PBEsol+DMFT predicts that Ti2ZnSn (I4/mmm) has a Sommerfeld coefficient γ of 11.104 mJ/(mol K²).
PBEsol+DMFT predicts that Ca2 Co1 Pt3 (C2/m, no. 12) has a Sommerfeld coefficient γ of 11.850 mJ/(mol K²).
PBEsol+DMFT predicts that the (110) surface of Co1 Hf1 In1 Ir1 (F-43m, no. 216) (film thickness 6.7 Å) has a Sommerfeld coefficient γ of 11.180 mJ/(mol K²).
PBEsol+DMFT gives the (110) surface of Ti2Pd2GaBi (I-42d) (6.5 Å film) a Sommerfeld coefficient γ of 24.924 mJ/(mol K²).
PBEsol+DMFT predicts that the (110) surface of Co1 Ga4 Sc5 (P4/mmm, no. 123) (film thickness 4.5 Å) has a Sommerfeld coefficient γ of 20.64 mJ/(mol K²).
PBEsol+DMFT predicts that Mg4 Pt1 Rh1 (Cmmm, no. 65) has a Sommerfeld coefficient γ of 4.194 mJ/(mol K²).
PBEsol+DMFT predicts that Zr5TiSn2 (I4/mmm) has a Sommerfeld coefficient γ of 26.096 mJ/(mol K²).
PBEsol+DMFT predicts that MnFe3Al2 (Cmmm) (at 8 GPa) has a Sommerfeld coefficient γ of 64.20 mJ/(mol K²).
PBEsol+DMFT predicts that MoGe2 (P6222) (on the lattice of TaGe2) has a Sommerfeld coefficient γ of 1.911 mJ/(mol K²).
PBEsol+DMFT predicts that Co1 Cu1 Pt1 (P4mm, no. 99) has a Sommerfeld coefficient γ of 48.60 mJ/(mol K²).
PBEsol+DMFT predicts that Ni1 Pd2 Si4 (C2/m, no. 12) ([100] axis strained uniaxially by +1.6%) has a Sommerfeld coefficient γ of 5.495 mJ/(mol K²).
PBEsol+DMFT predicts that the (100) surface of Al4 Ni3 Ti1 (I4/mmm, no. 139) (film thickness 3.9 Å) has a Sommerfeld coefficient γ of 33.576 mJ/(mol K²).
PBEsol+DMFT gives YTiN2 (R-3m) (on the lattice of YHfN2) a Sommerfeld coefficient γ of 4.196 mJ/(mol K²).
PBEsol+DMFT predicts that CsCl-type ruthenium monosilicide (RuSi) has a Sommerfeld coefficient γ of 0.630 mJ/(mol K²).
PBEsol+DMFT gives Co1 Ga1 Os3 (Cm, no. 8) a Sommerfeld coefficient γ of 14.285 mJ/(mol K²).
PBEsol+DMFT gives Fe1 Pd1 Pt1 Ta1 (I-4m2, no. 119) (under biaxial strain of +2% in the (001) plane) a Sommerfeld coefficient γ of 48.00 mJ/(mol K²).
PBEsol+DMFT gives TiSe (titanium monoselenide) (P-6m2, no. 187) a Sommerfeld coefficient γ of 1.014 mJ/(mol K²).
PBEsol+DMFT gives Ti3Ir3SiGe2 (P-62m) a Sommerfeld coefficient γ of 23.940 mJ/(mol K²).
PBEsol+DMFT predicts that NbS (niobium monosulfide) (P-6m2, no. 187) (under biaxial strain of -2% in the (10-10) plane) has a Sommerfeld coefficient γ of 3.506 mJ/(mol K²).
PBEsol+DMFT gives B2 Mn2 Si1 (Cmmm, no. 65) (under biaxial strain of -2.4% in the (001) plane) a Sommerfeld coefficient γ of 13.890 mJ/(mol K²).
PBEsol+DMFT gives S2 Se2 V1 Zr1 (P-6m2, no. 187) a Sommerfeld coefficient γ of 25.596 mJ/(mol K²).
PBEsol+DMFT predicts that Ru3AlNi2 (P3m1) has a Sommerfeld coefficient γ of 13.566 mJ/(mol K²).
PBEsol+DMFT gives C1 Hf2 N2 V2 (Imm2, no. 44) a Sommerfeld coefficient γ of 16.093 mJ/(mol K²).
PBEsol+DMFT gives Al3 Fe1 Ti2 (P63/mmc, no. 194) a Sommerfeld coefficient γ of 22.566 mJ/(mol K²).